DFT results

lanthanum yttrium oxide La<sub>3</sub>YO<sub>6</sub> (Ia-3), neutral oxygen vacancy defect, O-rich / r²SCAN / formation energy before geometry optimization: 6.85 eV / ΔM<sub>tot</sub>: 0.0 μB
LaTi2Al20 (Fd-3m), neutral La vacancy, La-rich / r²SCAN / formation energy before geometry optimization: 3.53 eV / ΔM<sub>tot</sub>: 0.0 μB
cadmium zinc selenide CdZn<sub>3</sub>Se<sub>4</sub> (P-43m), neutral zinc vacancy defect, Zn-rich / r²SCAN / formation energy before geometry optimization: 3.91 eV
calcium copper oxide Ca<sub>2</sub>CuO<sub>3</sub> (Immm), neutral copper vacancy defect, Cu-rich / r²SCAN / formation energy before geometry optimization: 3.14 eV / ΔM<sub>tot</sub>: 1 μB
beta-WSi<sub>2</sub>, neutral tungsten vacancy defect, W-rich / r²SCAN / formation energy before geometry optimization: 2.53 eV / ΔM<sub>tot</sub>: 0.0 μB
intermetallic TaW<sub>3</sub> (Cmcm), neutral tantalum vacancy defect, Ta-rich / r²SCAN (remark: ends as W on Ta's site beside a vacancy of W) / formation energy before geometry optimization: 5.28 eV / ΔM<sub>tot</sub>: 0.0 μB
strontium gadolinium oxide Sr<sub>2</sub>GdO<sub>4</sub> (Pbam), neutral strontium vacancy defect, Sr-rich / r²SCAN / formation energy before geometry optimization: 9.44 eV / ΔM<sub>tot</sub>: 0.0 μB
SrZnPF (P4/nmm), neutral strontium vacancy defect, Sr-rich / r²SCAN / formation energy before geometry optimization: 6.45 eV / ΔM<sub>tot</sub>: 0.0 μB
Ba<sub>3</sub>SbBO<sub>3</sub> (P6<sub>3</sub>/mmc), neutral boron vacancy defect, B-rich / r²SCAN+rVV10 / formation energy before geometry optimization: 10.39 eV
Li3FeN2 (Ibam), neutral Li vacancy, site 8g at 0 0.24 0.25, Li-rich / r²SCAN / formation energy before geometry optimization: 2.56 eV / ΔM<sub>tot</sub>: 0.9 μB
hexagonal antiperovskite Ba3SbN (P63/mmc), neutral Sb vacancy, Sb-rich / r²SCAN+rVV10 / formation energy before geometry optimization: 4.47 eV
aluminum titanium nitride Al<sub>3</sub>TiN<sub>4</sub> (Pm-3m), neutral aluminum vacancy defect, Al-rich / r²SCAN / formation energy before geometry optimization: 1.89 eV
orthorhombic BeSiN2 (Pna21), neutral Si vacancy, Si-rich / r²SCAN / formation energy before geometry optimization: 11.81 eV / ΔM<sub>tot</sub>: 0.0 μB
Sn3Ge (P-4m2), neutral Sn vacancy, site 1a at 0 0 0, Sn-rich / r²SCAN / formation energy before geometry optimization: 2.69 eV
intermetallic Y<sub>3</sub>ScCu<sub>4</sub> (P4/mmm), neutral scandium vacancy defect, Sc-rich / r²SCAN / formation energy before geometry optimization: 2.91 eV
Zr2Au (I4/mmm), neutral Zr vacancy, Zr-rich / r²SCAN / formation energy before geometry optimization: 3.01 eV
vanadium boride V<sub>2</sub>B<sub>3</sub> (Cmcm), neutral boron vacancy defect, site 4c at 0 0.48 0.25, B-rich / r²SCAN / formation energy before geometry optimization: 1.33 eV / ΔM<sub>tot</sub>: 0.0 μB
monoclinic ZrO<sub>2</sub>, neutral oxygen vacancy defect, site 4e at 0.05 0.74 0.52, O-rich / r²SCAN / formation energy before geometry optimization: 6.58 eV / ΔM<sub>tot</sub>: 0.0 μB
B2 ScRh, neutral rhodium vacancy defect, Rh-rich / r²SCAN / formation energy before geometry optimization: 2.61 eV / ΔM<sub>tot</sub>: 0.0 μB
wolframite-type InVO<sub>4</sub> (P2/c), neutral indium vacancy defect, In-rich / r²SCAN / formation energy before geometry optimization: 10.07 eV / ΔM<sub>tot</sub>: 1 μB
YO(OH) (P2<sub>1</sub>/m), neutral hydrogen vacancy defect, H-rich / r²SCAN / formation energy before geometry optimization: 2.88 eV / ΔM<sub>tot</sub>: 1 μB
Sr<sub>2</sub>Bi<sub>2</sub>O<sub>2</sub>Se<sub>3</sub> (C2/m), neutral strontium vacancy defect, Sr-rich / r²SCAN / formation energy before geometry optimization: 7.80 eV
ZrOS (P2<sub>1</sub>3), neutral sulfur vacancy defect, S-rich / r²SCAN / formation energy before geometry optimization: 4.03 eV / ΔM<sub>tot</sub>: 0.0 μB
V3Ni20B6 (Fm-3m), neutral V vacancy, site 4a at 0 0 0, V-rich / r²SCAN / formation energy before geometry optimization: 2.24 eV